1. Sn₂SrGe₂ [#164]: HSE06 volume of the unit cell (5 atoms) 140.4 Å³
2. LiAgGaBO4 [I-4]: PBEsol volume of the unit cell (Z = 2) 160.3 Å³, volume per atom 10.02 Å³
3. Hf9Mo4Ge [P63/mmc]: r2SCAN volume of the unit cell (Z = 2) 562.8 Å³, volume per atom 20.10 Å³
4. HfTi2S6 [C2/m]: rVV10 volume of the unit cell (Z = 2) 372.7 Å³
5. Pd₂Ta [#139]: PBEsol volume of the unit cell (Z = 2) 93.17 Å³
6. elpasolite FeNaK₂F₆: r2SCAN+U volume of the unit cell 570.4 Å³, number of atoms in the cell 40
7. V₄S₇ [#11]: r2SCAN volume of the unit cell 541.9 Å³, number of atoms in the cell 22
8. La2MnCoPb2 [P-4m2]: MACE-MPA-0 (machine-learned potential) volume of the unit cell 160.3 Å³, number of atoms in the cell 6
9. NiMo [#129]: AM05 volume of the unit cell (4 atoms) 51.58 Å³
10. SiGe3O8 [P2]: PBEsol volume of the unit cell 106.1 Å³, number of formula units Z 1
11. hcp Hf [#194]: PBEsol volume of the unit cell 43.06 Å³, number of atoms in the cell 2
12. Rh₇Yb₄As₆ [#229]: r2SCAN volume of the unit cell (Z = 2) 576.6 Å³
13. Sc2ZrPt2 [P4/mbm]: r2SCAN volume of the unit cell (10 atoms) 197.1 Å³, volume per atom 19.71 Å³
14. ZnCaO₂ [#36]: r2SCAN volume of the unit cell 195.5 Å³, number of atoms in the cell 16, volume per atom 12.22 Å³
15. AlScN₂ [#123]: PBE volume of the unit cell 40.82 Å³, number of formula units Z 1
16. Ga₂AgCuO₄ [#10]: PET-OMAD-S (machine-learned potential) volume of the unit cell (Z = 1) 91.41 Å³, volume per atom 11.43 Å³